PET-MAD, harmonic (on a structure that the potential relaxed and DFT didn't) predicts that Sb3AsTe3 [#160] has a ratio of the lowest phonon gap's upper edge to its lower (1 if there is no gap) by a learned potential of 1, a zero-point energy by a learned potential of 16.7 meV per atom, a vibrational entropy at 298 K by a learned potential of 337.4 J/(mol K) and a harmonic heat capacity at 298 K by a learned potential of 171.5 J/(mol K).

DFT-PBEsol predicts that boron nitride (BN) [#216] (pressurized to 20 GPa) has a mean linear thermal expansion coefficient at 300 K of 1.210 10⁻⁶/K, a mean Grüneisen parameter at 300 K of 0.749, a heat capacity at constant pressure at 300 K of 14.990 J/(mol K) and an entropy at 298.15 K of 6.146 J/(mol K). Experimentally, BN (cubic, F-43m) at ambient pressure has a heat capacity of 14.9 J/(mol K) (300 K). Experimentally, BN (phase not stated) at ambient pressure has a standard entropy of 3.67 cal/(mol K) (298 K). Experimentally, BN (zinc blende, F-43m) at ambient pressure has a linear thermal expansion coefficient of 1.2 10⁻⁶/K (300 K).

r2SCAN, harmonic, at constant volume predicts that BeNi2Si [#225] (element: Ni) has a harmonic heat capacity at 298 K by r2SCAN of 84.8 J/(mol K).

a learned potential, harmonic, at constant volume, on a structure that the potential relaxed and DFT didn't predicts that MnBa4O5 [#59] has a harmonic heat capacity at 298 K by a learned potential of 227 J/(mol K).

PBEsol, quasi-harmonic to first order, at constant pressure, with the electrons' part, if any gives Pt2PdTa [#11] a heat capacity at constant pressure at 300 K by PBEsol of 98.8 J/(mol K).

PBEsol, harmonic gives hafnium silicon selenide (HfSiSe) [#129] a ratio of the lowest phonon gap's upper edge to its lower (1 if there is no gap) by PBEsol of 1, a zero-point energy by PBEsol of 38.1 meV per atom and a vibrational entropy at 298 K by PBEsol of 86.7 J/(mol K).

PET-OMat, harmonic, on a structure that the potential relaxed and DFT didn't gives Mo2SrO4 [#11] (element: Mo) a ratio of the lowest phonon gap's upper edge to its lower (1 if there is no gap) by a learned potential of 1.12, a zero-point energy by a learned potential of 59.0 meV per atom, a vibrational entropy at 298 K by a learned potential of 146.3 J/(mol K), a mean frequency of Mo's vibrations by a learned potential of 224 cm⁻¹, a mean force constant of Mo by a learned potential of 354 N/m and a root-mean-square displacement of Mo along one axis at 0 K by a learned potential of 0.0324 Å.

PET-OMAD-S (machine-learned potential) gives NbHf3C4 [#221] a mean linear thermal expansion coefficient at 300 K of 6.245 10⁻⁶/K, a mean Grüneisen parameter at 300 K of 1.757, a heat capacity at constant pressure at 300 K of 152.88 J/(mol K) and an entropy at 298.15 K of 156.88 J/(mol K).

DFT-PBEsol gives cubic trivanadium silicide (V3Si) a lowest optical phonon at the zone centre (negative if imaginary) of 91.86 cm⁻¹, a mean linear thermal expansion coefficient at 300 K of 7.203 10⁻⁶/K, a mean Grüneisen parameter at 300 K of 1.485, a heat capacity at constant pressure at 300 K of 92.96 J/(mol K) and an entropy at 298.15 K of 97.16 J/(mol K). Measurements on it find a linear thermal expansion coefficient of 8 10⁻⁶/K (A15, Cr3Si type), a heat capacity of 91.38 J/(mol K) (polycrystal, 298.15 K, about 99% pure, 1% V5Si3) and a standard entropy of 97.9 J/(mol K) (cubic, 298 K).

PBEsol, quasi-harmonic to first order, at constant pressure predicts that β-ZrSi [Cmcm] has a heat capacity at constant pressure at 300 K by PBEsol of 44.4 J/(mol K).

PBEsol, harmonic, at constant volume gives Sn17Pd17Hf16Li4 [#82] (element: Sn) a harmonic heat capacity at 298 K by PBEsol of 1274 J/(mol K).

DFT-PBE gives gold (Au) a mean linear thermal expansion coefficient at 300 K of 18.57 10⁻⁶/K, a mean Grüneisen parameter at 300 K of 3.406, a heat capacity at constant pressure at 300 K of 26.20 J/(mol K) and an entropy at 298.15 K of 51.00 J/(mol K). In the lab, it shows a linear thermal expansion coefficient of 14.1 10⁻⁶/K (fcc, 293 K), a Grüneisen parameter of 2.9 (fcc, from thermal expansion, bulk modulus and heat capacity), a heat capacity of 25.5 J/(mol K) (fcc, 273 to 373 K) and a standard entropy of 47.4 J/(mol K) (fcc, 298 K).

DFT-PBEsol gives LaRbS2 [#166] a lowest optical phonon at the zone centre (negative if imaginary) of 68.97 cm⁻¹, a mean linear thermal expansion coefficient at 300 K of 14.80 10⁻⁶/K, a thermal expansion coefficient across the c axis at 300 K of 10.63 10⁻⁶/K, a thermal expansion coefficient along the c axis at 300 K of 23.14 10⁻⁶/K, a mean Grüneisen parameter at 300 K of 1.347 and a heat capacity at constant pressure at 300 K of 96.96 J/(mol K).

DFT-PBEsol gives Ga2IrLi [#225] (pressurized to 9 GPa) a lowest optical phonon at the zone centre (negative if imaginary) of 175.6 cm⁻¹, a mean linear thermal expansion coefficient at 300 K of 9.149 10⁻⁶/K, a mean Grüneisen parameter at 300 K of 1.725, a heat capacity at constant pressure at 300 K of 91.64 J/(mol K) and an entropy at 298.15 K of 122.80 J/(mol K).

DFT-PBEsol gives cubic zinc sulfide (ZnS) a mean linear thermal expansion coefficient at 300 K of 6.723 10⁻⁶/K, a mean Grüneisen parameter at 300 K of 0.826, a heat capacity at constant pressure at 300 K of 45.18 J/(mol K) and an entropy at 298.15 K of 58.56 J/(mol K). In the lab, ZnS (F-43m) shows a linear thermal expansion coefficient of 7 10⁻⁶/K (zincblende), a Grüneisen parameter of -0.14 (zincblende, low-temperature limit, from thermal expansion), a heat capacity of 45.8 J/(mol K) (cubic, 300 K) and a standard entropy of 57.7 J/(mol K) (cubic, 298 K).

PET-OMAD-S (machine-learned potential) gives Zn3MgSe4 [#8] a mean linear thermal expansion coefficient at 300 K of 7.104 10⁻⁶/K, a mean Grüneisen parameter at 300 K of 0.724, a heat capacity at constant pressure at 300 K of 188.88 J/(mol K) and an entropy at 298.15 K of 290.64 J/(mol K).

r2SCAN, harmonic gives Pb2RaF6 [#164] a ratio of the lowest phonon gap's upper edge to its lower (1 if there is no gap) by r2SCAN of 1.18, a zero-point energy by r2SCAN of 28.4 meV per atom and a vibrational entropy at 298 K by r2SCAN of 342.9 J/(mol K).

DFT-PBEsol predicts that pyrite iron disulfide (FeS2) [#205] has a lowest optical phonon at the zone centre (negative if imaginary) of 222.1 cm⁻¹, a mean linear thermal expansion coefficient at 300 K of 7.213 10⁻⁶/K, a mean Grüneisen parameter at 300 K of 1.498, a heat capacity at constant pressure at 300 K of 60.78 J/(mol K) and an entropy at 298.15 K of 49.77 J/(mol K). Measurements on it find a linear thermal expansion coefficient of 9.1 10⁻⁶/K (pyrite, 313 K), a Grüneisen parameter of 1.5 (at normal volume (V/V0 = 1)), a heat capacity of 62.17 J/(mol K) (298 K) and a standard entropy of 52.93 J/(mol K) (pyrite, 298.15 K).

PBEsol, quasi-harmonic to first order, at constant pressure gives BaRh3O6 [Cmcm] a heat capacity at constant pressure at 300 K by PBEsol of 196 J/(mol K).

PET-OMat, anharmonic (SCPH), on a structure that the potential relaxed and DFT didn't predicts that CsBa3SnBi [R3m] (temperature: 600) has a vibrational free energy at 600 K by SCPH in a learned potential of -311.5 meV per atom, a vibrational entropy at 600 K by SCPH in a learned potential of 449.4 J/(mol K), a temperature from which it is stable by SCPH in a learned potential of 0.0 K and an anharmonicity σ, without zero-point motion, at 600 K by SCPH in a learned potential of 0.41.

PBEsol, quasi-harmonic to first order, at constant pressure gives magnesium dimolybdate (MgMo2O7) [#148] a heat capacity at constant pressure at 300 K by PBEsol of 185 J/(mol K).

a learned potential, harmonic, on a structure that the potential relaxed and DFT didn't gives ZrSeO3F2 [Pnma] a vibrational entropy at 298 K by a learned potential of 147.7 J/(mol K).

PBEsol, harmonic predicts that ZrGe [Cmcm] (element: Ge) has a ratio of the lowest phonon gap's upper edge to its lower (1 if there is no gap) by PBEsol of 1, a zero-point energy by PBEsol of 32.7 meV per atom, a vibrational entropy at 298 K by PBEsol of 63.0 J/(mol K), a mean frequency of Ge's vibrations by PBEsol of 185 cm⁻¹, a mean force constant of Ge by PBEsol of 162 N/m and a root-mean-square displacement of Ge along one axis at 0 K by PBEsol of 0.0383 Å.

PET-OMAD-S (machine-learned potential) gives Ru4NbTa3Sb4 [#215] a mean linear thermal expansion coefficient at 300 K of 5.116 10⁻⁶/K, a mean Grüneisen parameter at 300 K of 1.339, a heat capacity at constant pressure at 300 K of 284.9 J/(mol K) and an entropy at 298.15 K of 402.0 J/(mol K).